[r²SCAN+rVV10] Bi2AlSe2BrCl4 [#2]: volume of the unit cell (Z = 2) = 554.2 Å³
[r2SCAN] MgCdSSe [#26]: volume of the unit cell = 205.7 Å³, number of formula units Z = 2, volume per atom = 25.71 Å³
[r2SCAN] LiAuO2 [P42/mmc]: volume of the unit cell (Z = 2) = 93.76 Å³
[MACE-MPA-0 (machine-learned potential)] Mg3Hg3Se5Te [#156]: volume of the unit cell (12 atoms) = 361.0 Å³, volume per atom = 30.09 Å³
[r2SCAN] HfTaCP [#160]: volume of the unit cell (hexagonal axes) = 679.7 Å³, number of atoms in the cell = 48
[r2SCAN] Cs2MnS2 [#72]: volume of the unit cell = 658.0 Å³, number of formula units Z = 4
[r2SCAN] Co6Ir [#12]: volume of the unit cell = 485.5 Å³, number of formula units Z = 6
[PBE+D3(BJ)] AlBN2 [Amm2]: volume of the unit cell (Z = 6) = 271.8 Å³